Calculated properties

| Formula | Symmetry | Case | Functional | Remark | Result |
|---|---|---|---|---|---|
| YVSe4 | I41/amd | - | PET-OMAD-S (machine-learned potential) | - | lowest optical phonon frequency at Γ (imaginary shown as negative) -26.68 cm-1 |
| TiSnS3Se | Pm | at a pressure of 2 GPa | rVV10 | - | lowest optical phonon frequency at Γ (imaginary shown as negative) -50.21 cm-1 |
| MoF3 | R-3c | - | BLYP | not the ground state | lowest optical phonon frequency at Γ (imaginary shown as negative) 136.4 cm-1 |
| Al2CO | P-4m2 | +2% biaxial strain in the (001) plane | r²SCAN | - | lowest optical phonon frequency at Γ (imaginary shown as negative) 315.7 cm-1; directionally averaged lattice thermal conductivity κL at 300 K 46.57 W/m·K; κ_lat ⊥ c at 300 K 53.68 W/m·K; lattice thermal conductivity parallel to c (300 K) 32.35 W/m·K; lattice thermal conductivity (κxx + κyy + κzz)/3 at 300 K with one isotope per element 46.66 W/m·K |
| Mn2CoZn | P4mm | at a pressure of 2.5 GPa | r²SCAN | - | lowest optical phonon frequency at Γ (imaginary shown as negative) 175.1 cm-1 |
| V2CuGa | Pmmm | - | optPBE-vdW | - | lowest optical phonon frequency at Γ (imaginary shown as negative) 124.7 cm-1 |
| ZrS2 | P63mc | on the lattice of VS2 | rVV10 | - | lowest optical phonon frequency at Γ (imaginary shown as negative) 38.50 cm-1 |
| Tl2Ga2S3Te | P3m1 | - | MACE-MPA-0+D3(BJ) (machine-learned potential) | - | lowest optical phonon frequency at Γ (imaginary shown as negative) 18.15 cm-1 |
| Cs2BaCl4 | I4/mmm | - | PET-OMat-S (machine-learned potential) | - | lowest optical phonon frequency at Γ (imaginary shown as negative) -40.45 cm-1 |
| Pd5Tl | Cmmm | - | HSE06 | - | lowest optical phonon frequency at Γ (imaginary shown as negative) 96.93 cm-1 |
| In5AlP4Sb2 | Pm | - | PET-OMAD-S (machine-learned potential) | - | lowest optical phonon frequency at Γ (imaginary shown as negative) 30.66 cm-1 |
| Ta2MoNi | P4/mmm | - | PET-OMat-S (machine-learned potential) | - | lowest optical phonon frequency at Γ (imaginary shown as negative) 82.71 cm-1 |
| ordered Ba0.5Sr0.5O | P-6m2 | under uniaxial strain of +2% in the [11-20] direction | PBEsol | - | lowest optical phonon frequency at Γ (imaginary shown as negative) 96.01 cm-1; relative permittivity εr (electronic contribution, averaged over directions) 4.364; long-wavelength index of refraction (isotropic average) 2.089 |
| InGaS2 | P21/m | +2.4% biaxial strain in the (010) plane | HSE06 | - | lowest optical phonon frequency at Γ (imaginary shown as negative) 36.55 cm-1 |
| TaW2N3 | P4/mmm | - | r²SCAN | - | lowest optical phonon frequency at Γ (imaginary shown as negative) 114.2 cm-1 |
| C13H9NSe | P2_12_12_1 | at a pressure of 1 GPa | r2SCAN+D3(BJ) | - | lowest optical phonon frequency at Γ (imaginary shown as negative) 23.53 cm-1 |
| Gd3As2Bi | P-3m1 | - | PBEsol | - | lowest optical phonon frequency at Γ (imaginary shown as negative) 73.54 cm-1 |
| Cs2RbAsF6 | Fm-3m | under uniaxial strain of -0.8% in the [110] direction | PET-MAD-S 1.6 (machine-learned potential) | - | lowest optical phonon frequency at Γ (imaginary shown as negative) -66.51 cm-1 |
| KBa2ReO6 | Fm-3m | - | PBEsol | - | lowest optical phonon frequency at Γ (imaginary shown as negative) -169.1 cm-1; relative permittivity εr (electronic contribution, averaged over directions) 4.423; long-wavelength index of refraction (isotropic average) 2.103; birefringence (ne − no) 0.000 |
| Ag2CuAsS4 | I-4 | - | r²SCAN | - | lowest optical phonon frequency at Γ (imaginary shown as negative) 19.80 cm-1 |
| 8H-ZnS | P63mc | -3.6% biaxial strain in the (10-10) plane, other dimensions held | MACE-MPA-0 (machine-learned potential) | - | lowest optical phonon frequency at Γ (imaginary shown as negative) 29.96 cm-1 |
| La4N2S3 | C2/c | - | PET-OMAD-S (machine-learned potential) | - | lowest optical phonon frequency at Γ (imaginary shown as negative) 55.01 cm-1 |
| Ir2MnAl | P4/mmm | - | PBEsol | - | lowest optical phonon frequency at Γ (imaginary shown as negative) 110.4 cm-1 |
| In2Ga2AsP3 | R3m | - | PBEsol | - | lowest optical phonon frequency at Γ (imaginary shown as negative) 40.30 cm-1 |